Computed values

According to DFT-r2SCAN, Ti6CrSn2 [P-62m] has a ⟨V$_{Bader}$⟩(Ti) of 13.5 Å3, a ⟨V$_{Bader}$⟩(Cr) of 22.0 Å3 and a ⟨V$_{Bader}$⟩(Sn) of 29.4 Å3. According to DFT-r2SCAN, the La-Mg compound La$_5$Mg [R32, #155] has a ⟨V$_{Bader}$⟩(La) of 36.1 Å3 and a ⟨V$_{Bader}$⟩(Mg) of 28.5 Å3.